First-principles data

When Cd2ZnTe3 in Cc is calculated with r2SCAN+rVV10 (remark: without LO-TO splitting), the top zone-centre optical mode is 177 cm-1. We ran r2SCAN+rVV10 on K2InP2S7 in C2/m (remark: without LO-TO splitting) and found that its top zone-centre optical mode is 633 cm-1. We ran DFT-r2SCAN on MnV2Se2S2 in C2/m (temperature: 300 K) and found that its v_median of heat carriers along the axis of largest κ is 1.9 km/s and its median τ of heat-carrying phonons along the κ_max direction is 5.7 ps. When AuIn2Sn2Sb in R-3m is calculated with DFT-PBEsol, the electron-phonon resistivity at 300 K is 22 μΩ cm. When CaRh2TeO6 in R3 is calculated with DFT-r2SCAN, the Rh–O nearest-neighbor distance is 2.01 Å, the Te–O nearest-neighbor distance is 2.09 Å and the Ca–O nearest-neighbor distance is 2.32 Å. When AgCd2AlTe4 in I-42m is calculated with HSE06 with spin–orbit coupling, the ratio of a-axis electrical conductivity to relaxation time at 900 K without doping is 0.00019 ×10¹⁸ per Ω m s and the relaxation-time-normalized electrical conductivity of the undoped crystal parallel to the c axis at 900 K is 0.00019 ×10¹⁸ per Ω m s. When the GaAs0.5625Sb0.4375–Al0.75Ga0.25As heterointerface, coherently strained to (001)-oriented AlAs0.75Sb0.25 is calculated with HSE06 with spin–orbit coupling, the CBM of Al0.75Ga0.25As relative to GaAs0.5625Sb0.4375 is 0.189 eV, the VBM of GaAs0.5625Sb0.4375 relative to Al0.75Ga0.25As is 0.778 eV, the theoretical band gap of GaAs0.5625Sb0.4375 is 0.796 eV and the theoretical band gap of Al0.75Ga0.25As is 1.76 eV. When ZrFeRu2C in P4/mmm is calculated with DFT-r2SCAN, the mean interband ε″ (800–2500 nm) is 18. When TmHgO (101) in P4/nmm is calculated with DFT-r2SCAN, the work function is 3.5 eV. In experiments on SrO (Fm-3m), the refractive index is 1.87 (rock-salt, at 589 nm). When B1 SrO (geometry: r2SCAN) is calculated with r2SCAN with independent particles and HSE06's gap, at long wavelengths, the optical index n is 1.82 and the n_max − n_min is 0.000. When Ta3Ir4Ti in P4/mmm is calculated with MACE-MPA-0 (machine-learned potential), the elastic constant C44 is 94.89 GPa, the Poisson's ratio (Voigt–Reuss–Hill average) is 0.332, the longitudinal sound speed in the polycrystalline material is 4.762 km/s, the aggregate shear-wave velocity VS is 2.388 km/s and the Debye temperature (elastic) is 317.9 K. When non-crystalline SiAlMgOx (Si:Al:Mg = 55:34:11) is calculated with r2SCAN+rVV10 (remark: a learned potential made the glass), the mass density is 2.558 g/cc, the Young's modulus E is 85.537 GPa, the cation coordination number (mean) is 4.188, the bond length averaged over all bonds is 1.731 Å and the ΔE_form is -3.029 eV per atom.